Calculated properties

According to HSE, Mg2CaBaSi2 (space group P-3m1, trigonal) has a computed E_g of 0.00 eV.

At the PBEsol+DMFT level, Co2ZrMg (space group Fm-3m, cubic) (biaxial ε_∥ = +1.5%, (110) plane) shows a computed E_g of 0.00 eV.

At the LDA level, NaLiBe2As2 (space group P-3m1) shows a computed E_g of 1.33 eV.

At the HSE level, Mg2Pb3Se2Te3 (space group Immm, orthorhombic) shows a computed E_g of 1.42 eV.

At the HSE level, Mg3HgO4 (space group Cmmm) shows a computed E_g of 2.14 eV.

According to HSE, AgMgRbTe2 (space group I-4m2, tetragonal) has a computed E_g of 2.30 eV.

At the r²SCAN level, PdMg4Sb (space group C2/c, monoclinic) shows a computed E_g of 0.00 eV.

At the r²SCAN+U level, InCrBF6 (space group P1, triclinic) shows a computed E_g of 2.23 eV.

At the r²SCAN+D4 level, ZnCdMg2Se4 (space group P-4m2, tetragonal) shows a computed E_g of 2.24 eV.

At the HSE level, BeK3H5 (space group I4/mcm, tetragonal) shows a computed E_g of 5.01 eV.

According to HSE06+D3, C5H3BrN2O2 (space group P1, triclinic) (pressurized to 4 GPa) has a computed E_g of 3.00 eV.

At the HSE level, C6H6ClNO2 (space group P21/m, monoclinic) shows a computed E_g of 3.69 eV.

At the HSE level, ZnCd3STe3 (space group R3m, rhombohedral) shows a computed E_g of 1.17 eV.

According to rVV10, SnAg2MgS4 (space group P-42m, tetragonal) (biaxial ε_∥ = -3%, (001) plane) has a computed E_g of 0.34 eV.

At the r²SCAN level, TaTi4C4 (space group I4/m, tetragonal) shows a computed E_g of 0.00 eV.

At the r²SCAN+rVV10 level, C13H22N2O (space group P-1) shows a computed E_g of 4.86 eV.

At the HSE level, AlRu2P (space group P4/mmm, tetragonal) shows a computed E_g of 0.00 eV.

According to HSE, SnIn2Br2I2 (space group C2/m, monoclinic) has a computed E_g of 1.58 eV.

According to HSE, Bi2HgF8 (space group C2/m, monoclinic) has a computed E_g of 4.80 eV.

At the HSE06+D3(BJ) level, a two-dimensional (2D) nanosheet of Ta2HfTe6 (space group C2/m, monoclinic) (2L) shows a computed E_g of 0.00 eV.

At the r²SCAN+D3(BJ) level, BaAs2O4 (space group R-3m, rhombohedral) shows a computed E_g of 2.57 eV.

At the r²SCAN level, HfCoZn (space group P-62m) shows a computed E_g of 0.00 eV.

At the GGA-PBEsol level, Ag2TaPO6 (space group C2/m) shows a computed E_g of 2.06 eV.

At the HSE level, CoCaN (space group P42/mmc, tetragonal) shows a computed E_g of 0.74 eV.